{"formula": "Eu2BiSb2", "sg": "Immm", "xc": "PBEsol", "crystallographic density D_x [g/cm^3]": 8.460, "average nearest-neighbor distance [Å]": 3.184, "average distance between Eu and its 8 nearest neighbours [Å]": 3.321}
{"formula": "InGa4AlN6", "sg": "P3m1", "xc": "PBEsol", "ΔE_f [eV/atom]": -0.59}
{"formula": "rock-salt RbBr", "sg": "Fm-3m", "case": "S substituting for Br, 1 in 16", "xc": "r²SCAN", "net spin magnetic moment per cell [Bohr magnetons]": 0.997, "largest local spin magnetic moment μ_spin [Bohr magnetons]": 0.523}
{"formula": "SrCuSn2", "sg": "Cmcm", "xc": "r²SCAN", "lattice vibrational free energy at 50 K [meV atom⁻¹]": 19, "lattice vibrational free energy at 100 K [meV atom⁻¹]": 13, "lattice vibrational free energy at 200 K [meV atom⁻¹]": -15, "lattice vibrational free energy at 298 K [meV atom⁻¹]": -54, "lattice vibrational free energy at 600 K [meV atom⁻¹]": -219, "lattice vibrational free energy at 1000 K [meV atom⁻¹]": -498}
{"formula": "Ni2NbGa", "sg": "P63/mmc", "xc": "r²SCAN", "density of states at the Fermi level [per eV per atom]": 0.59}
{"formula": "Cd3Hg2SeTe4", "sg": "R3m", "xc": "HSE06", "calculated band gap [eV]": 0.62}
{"formula": "LaScNi2Ga2", "sg": "P-3m1", "xc": "r²SCAN", "mean La Bader volume [Å³]": 23.4, "mean Sc Bader volume [Å³]": 10.6, "mean Ni Bader volume [Å³]": 18.6, "mean Ga Bader volume [Å³]": 19.5}
{"formula": "Hf2CdC", "sg": "R-3m", "xc": "SCAN+rVV10", "remark": "doubtful", "average Fermi velocity [10⁵ m/s]": 4.510}
{"formula": "ThTl2Po3", "sg": "C2/m", "xc": "r2SCAN+rVV10", "mean Th Bader volume [Å³]": 26.0, "mean Tl Bader volume [Å³]": 33.2, "mean Po Bader volume [Å³]": 46.7}
{"formula": "Sc2InAl2N5", "sg": "R3m", "xc": "r2SCAN0", "calculated minimum vertical band gap [eV]": 3.898}
{"formula": "BiPtInO6", "sg": "P42nm", "xc": "r²SCAN", "small-sphere absorption in water over the 400–700 nm range [μm²/μm³]": 8.1, "small-sphere absorption in water over the 700–1350 nm range [μm²/μm³]": 1.5}
{"formula": "Ba2Zn4InGa3", "sg": "P-4m2", "xc": "r²SCAN", "plasma energy [eV]": 5.19, "√⟨v_F²⟩ [×10⁵ m/s]": 7.59, "ρ_0λ product [×10⁻¹⁶ Ω m²]": 14.4, "minimum plasma frequency [eV]": 4.46, "highest plasma frequency ω_p in any direction [eV]": 5.52, "ρλ along the most favorable axis [×10⁻¹⁶ Ω m²]": 12.6}
{"formula": "CoP2", "sg": "P21/c", "case": "cobalt monovacancy, in the growth that favours it most", "xc": "r2SCAN with HSE06 band edges", "remark": "further charges may be stable", "defect formation energy ΔH_D,q (q = +3, E_F = E_V) [eV]": 4.08, "defect formation energy ΔH_D,q (q = +1, E_F = E_V) [eV]": 3.63, "defect formation energy ΔH_D,q (q = 0, E_F = E_V) [eV]": 4.12}
{"formula": "In15.2Sn12.4Zn12.4O60 glass", "xc": "r2SCAN with HSE06's shift", "remark": "a learned potential made the glass", "n (λ = 633 nm)": 2.113}
{"formula": "CsRb3Zn2H8", "sg": "P-3m1", "xc": "r²SCAN", "nearest-neighbour Zn–H distance [Å]": 1.63, "nearest-neighbour Rb–H distance [Å]": 2.66, "nearest-neighbour Cs–H distance [Å]": 2.98}
{"formula": "(101)-oriented BaHo2PdO5 surface", "sg": "P4/mbm", "case": "outermost layer Ho, subsurface O, from the bulk band edges", "xc": "r²SCAN", "remark": "4f levels left out", "surface IP [eV]": 4.23}